First-principles data

Cr5NiTe8 in P2/m | PET-OMat-S (machine-learned potential) | volume of the conventional unit cell: 332.4 Å³ | number of atoms in the cell: 14 | volume per atom: 23.74 Å³
rhombohedral AcB<sub>2</sub>C in R-3m, #166 | r²SCAN | volume of the conventional unit cell (hexagonal axes, Z = 9): 505.8 Å³